{"compound": "ScMgAg", "space_group": "P-62m", "method": "r²SCAN", "VLT (10 nm film) [%]": 37, "hyperbolic window width [eV]": 0.00, "mean interband ε″ (800–2500 nm)": 36}
{"compound": "Mo3RbS3", "space_group": "P63/m, #176", "method": "r²SCAN", "VLT (10 nm film) [%]": 49, "hyperbolic window width [eV]": 0.49, "mean interband ε″ (800–2500 nm)": 0.11}